Calculated properties

With r2SCAN meta-GGA, we obtain for AgAu7Ga3 (space group C2/m) an electronic DOS at the Fermi energy of 0.30 per eV per atom.

Calculations on Ba2CrNbO6 (space group P63/mmc) (temperature: 300 K) with r2SCAN+U yield a lattice contribution to the thermal conductivity along a within one grain of size 100 nm of 3.4 W/m-K, a grain-interior phonon thermal conductivity parallel to b at 100 nm grain size of 3.4 W/m-K and a lattice thermal conductivity κL of an individual 100 nm crystallite along the c axis of 3.0 W/m-K.

With r2SCAN meta-GGA, we obtain for HgScAu2Si2 (space group P-6m2) ((0001) plane strained biaxially by +3%) a minimum optical phonon frequency ω_min at the Γ point (imaginary modes negative) of 46.97 1/cm.

With r2SCAN+SOC, we obtain for sodalite (Na4Al3Si3O12Cl) a magnitude of the valence-band spin splitting of 0.00 meV and a conduction band spin-splitting energy of 0.00 meV.

Calculations on In4SnBi (space group Pmma) with r2SCAN meta-GGA yield a volume-normalized absorption cross section of a small nanosphere in water (400–700 nm) of 6.2 μm²/μm³ and a volume-normalized absorption cross section of a small nanosphere in water (700–1350 nm) of 1.8 μm²/μm³.

With r2SCAN+rVV10, we obtain for CaLaNiSi (space group R3m) an energy per unit area required to peel a layer from the bulk of 60.7 meV Å⁻², an exfoliation energy of 214 meV per atom, a monolayer density of states at the Fermi level of 0.66 per eV per atom, a Φ_monolayer of 3.16 eV and a net moment μ_net of the free-standing layer of 1.01 μB per formula unit.

With r2SCAN+rVV10, we obtain for La3PSe2 (space group C2/m) an Im ε_inter at ħω = 0.5 eV of 33, an Im ε_inter at ħω = 0.75 eV of 6.3, an Im ε_inter at ħω = 1 eV of 2.3, an Im ε_inter at ħω = 1.25 eV of 1.3, an Im ε_inter at ħω = 1.5 eV of 0.86 and an Im ε_inter at ħω = 2 eV of 1.2.

Calculations on Ca6ZnGa5 (space group Cmmm) with r2SCAN meta-GGA yield a plasma frequency ωp of 5.51 eV, an RMS Fermi velocity of 7.89 ×10⁵ m/s, a product of electrical resistivity ρ and carrier mean free path λ of 13.5 ×10⁻¹⁶ Ω m², a plasma frequency along the direction where it is lowest of 4.82 eV, a largest principal value of ωp of 5.84 eV and a ρ0λ along the best axis of 12.1 ×10⁻¹⁶ Ω m².

With r2SCAN meta-GGA, we obtain for Sc6Pt5Ge (space group P2/m) a Sc 3d partial density of states at the Fermi level per eV per Sc atom of 0.49, a Pt 5d partial density of states at the Fermi level per eV per Pt atom of 0.23, a Ge 4s partial density of states at the Fermi level per eV per Ge atom of 0.047 and a Ge 4p partial density of states at the Fermi level per eV per Ge atom of 0.31.

Calculations on a film of cubic BP(110) on cubic YNiBi(110) with r2SCAN+rVV10 yield a separation work of 2.06 J m-2, a minimum distance across the interface d_min of 2.15 Å and an interfacial dipole energy of 1.72 eV.

With HSE06 hybrid DFT, we obtain for O vacancy in amorphous HfSiO4 (remark: this method missed its lab check; a learned potential made the glass) a SD of vertical charge transition level from E_VBM across defect sites (q: +1 → +2) of 0.74 eV, a SD of vertical charge transition level from E_VBM across defect sites (q: +1 → 0) of 0.54 eV, a SD of vertical charge transition level from E_VBM across defect sites (q: 0 → +1) of 1.02 eV, a SD of vertical charge transition level from E_VBM across defect sites (q: -1 → 0) of 0.70 eV and a SD of vertical charge transition level from E_VBM across defect sites (q: -2 → -1) of 0.85 eV.

Calculations on a disordered solid solution of Si1−xCx (x = 0.031) (space group Fd-3m) with HSE06 hybrid DFT yield a calculated band gap including spin-orbit coupling of 1.11 eV and a calculated band gap bowing parameter of 5.26 eV.

With r2SCAN meta-GGA, we obtain for Ti2Co2Cu2GaAl (space group P-4m2) a volume of 12.9 Å^3/atom.

With r2SCAN+rVV10, we obtain for CsLiSnSe2 (space group C2/m) an E_f of -1.05 eV per atom.

Calculations on C14H14Cl2FeN3O3 (space group P-1) with HSE06 hybrid DFT yield a calculated band gap of 3.37 eV.

Calculations on VSe2Br2 (space group P-1) with r2SCAN+rVV10 yield a highest magnetic moment on any atom of 0.58 μ_B and a magnetisation μ0M of 0.00 T.